At the r2SCAN meta-GGA level, Cs2Pb2(CO3)2(O2) (C2/m) shows a ΔHf of -1.45 eV/atom.

At the r2SCAN meta-GGA level, K2HfO3 (Cmcm) shows a ΔHf of -2.72 eV/atom.

At the r2SCAN meta-GGA level, Mn₂CuBi₂ (P6̄m2, no. 187) shows a ΔHf of 0.14 eV/atom.

According to DFT (PBEsol), Sr₃CdGe₄Si (Cm, no. 8) has a ΔHf of -0.45 eV/atom.

At the r2SCAN meta-GGA level, NaLaGeS4 (P21/m) shows a ΔHf of -1.43 eV/atom.

At the DFT-LDA level, B3P2Sb (Imm2) (remark: doubtful: it includes the strain energy of another functional's geometry) shows a ΔHf of -0.11 eV/atom.

At the DFT (PBEsol) level, LiLaAl₄Ge₂ (R3̄m, no. 166) shows a ΔHf of -0.21 eV/atom.

According to r2SCAN meta-GGA, NiTeO₄ (I4₁/a, no. 88) has a ΔHf of -1.12 eV/atom.

According to DFT-LDA, Mg₂TeSe (Cm, no. 8) has a ΔHf of -1.02 eV/atom.

At the DFT-LDA level, Cu₂AlGaO₄ (Imm2, no. 44) (remark: doubtful: it includes the strain energy of another functional's geometry) shows a ΔHf of -2.02 eV/atom.

According to HSE06 hybrid DFT, AgCd₃SeI₅ (Cm, no. 8) has a ΔHf of -0.66 eV/atom.

According to r2SCAN+rVV10, Pb2CdSn2Te5 (R-3m) has a ΔHf of -0.38 eV/atom.